First-principles data

Within optB88-vdW, Sr2IrCu (space group R3m) is found to have a conventional cell volume (hexagonal axes) of 360.6 Å³, a number of atoms in the cell of 12 and a volume per atom of 30.05 Å³.

Ti4CoAg3 (space group P4/mmm) was studied in EAM (force field) (remark: doubtful: it relaxed to a cell whose proportions differ from the given one's by over 8%), where its cell volume (Z = 1) equals 134.9 Å³.

LaCdSi2 (space group P-3m1) was studied in GGA-PBEsol, where its conventional cell volume equals 178.9 Å³, its number of formula units Z equals 2 and its volume per atom equals 22.36 Å³.

Within SevenNet-l3i5 (machine-learned potential), WMoC2 (space group Pmm2) is found to have a conventional cell volume of 42.23 Å³ and a number of atoms in the cell of 4.

Within HSE, RbZn4P2As (space group P4/mmm) is found to have a conventional cell volume of 174.6 Å³ and a number of atoms in the cell of 8.

Ag2Co2O3 (space group P21/c) was studied in PBE+U, where its unit cell volume (14 atoms) equals 189.1 Å³.

VRuCuZn (space group F-43m) was studied in HSE (remark: doubtful), where its conventional cell volume (16 atoms) equals 213.5 Å³.

PdPt3 (space group Pm-3m) was studied in GGA-PBE, where its cell volume equals 61.98 Å³ and its number of formula units Z equals 1.

Within GGA-PBE, InAl2Sb3 (space group Imm2) is found to have a cell volume (12 atoms) of 385.6 Å³.

BiS (space group P-3m1) was studied in r2SCAN+D3(BJ), where its cell volume V equals 330.6 Å³ and its number of formula units Z equals 6.

Within r²SCAN, SrSi2B2O8 (space group Pnma) is found to have a unit cell volume of 578.2 Å³ and a number of atoms in the cell of 52.

Al2(CN2)3 (space group R-3c) was studied in r2SCAN+rVV10, where its volume of the unit cell (hexagonal axes, 66 atoms) equals 691.0 Å³ and its volume per atom equals 10.47 Å³.

Ni3TeO6-type Mn2ScSbO6 was studied in r2SCAN+U, where its cell volume (hexagonal axes) equals 348.9 Å³ and its number of formula units Z equals 3.

Within r2SCAN-L, Ti4AlO2S (space group P-6m2) is found to have a unit cell volume (8 atoms) of 100.0 Å³.

Within GGA-PBEsol, Y2Si2S7 (space group C2/m) is found to have a unit cell volume of 521.9 Å³ and a number of formula units Z of 2.

TiTaC2 (space group R-3m) was studied in SevenNet-0 (machine-learned potential), where its conventional cell volume (hexagonal axes, 24 atoms) equals 257.6 Å³.

Within GGA-PBE, SnSiO4 (space group Cmmm) is found to have a conventional cell volume (12 atoms) of 122.4 Å³.

Within WC, C15 ScAl2 (space group Fd-3m) is found to have a unit cell volume (24 atoms) of 428.6 Å³.

C14H16BrNO4 (space group P21) was studied in r2SCAN+rVV10, where its conventional cell volume equals 689.0 Å³ and its number of formula units Z equals 2.

Within r2SCAN+rVV10, AcAlF6 (space group R-3) is found to have a volume of the unit cell (hexagonal axes) of 285.1 Å³, a number of atoms in the cell of 24 and a volume per atom of 11.88 Å³.

Within r²SCAN, Na2AlGaTe4 (space group I-42m) is found to have a volume of the unit cell of 468.5 Å³ and a number of formula units Z of 2.

PdIn14Ge6S28 (space group P-1) was studied in r2SCANh, where its unit cell volume equals 1127 Å³ and its number of formula units Z equals 1.

Within MACE-MPA-0 (machine-learned potential), rutile MgF2 is found to have a unit-cell volume of 68.53 Å³ and a number of formula units Z of 2.

YRu2Cu2C (space group P4/mmm) was studied in optPBE-vdW, where its unit cell volume (Z = 1) equals 89.01 Å³.

YInAlN3 (space group P21) was studied in GGA-PBE, where its cell volume equals 175.7 Å³ and its number of atoms in the cell equals 12.

Within r²SCAN, La2CuNbO6 (space group P21/c) is found to have a volume of the conventional unit cell of 273.4 Å³ and a number of formula units Z of 2.

Within GGA-PBEsol, CuGe2P3 (space group Imm2) is found to have a cell volume V of 227.9 Å³ and a number of formula units Z of 2.

NaLi5Ga7AlSb2Te12 (space group P1) was studied in r²SCAN, where its volume of the unit cell (28 atoms) equals 849.0 Å³ and its volume per atom equals 30.32 Å³.

Pb5SiC4 (space group R3m) was studied in r2SCAN+rVV10, where its volume of the conventional unit cell (hexagonal axes, Z = 3) equals 570.7 Å³.

Within r2SCAN+SOC, Nb2TaVC2 (space group Cm) is found to have a volume of the conventional unit cell of 159.2 Å³, a number of atoms in the cell of 12 and a volume per atom of 13.27 Å³.

Within GGA-PBEsol, Mn3PtN antiperovskite (remark: not the ground state) is found to have a conventional cell volume of 55.75 Å³ and a number of formula units Z of 1.

Cr3MoAs4 (space group P2/m) was studied in GGA-PBEsol, where its cell volume V equals 125.2 Å³, its number of atoms in the cell equals 8 and its volume per atom equals 15.65 Å³.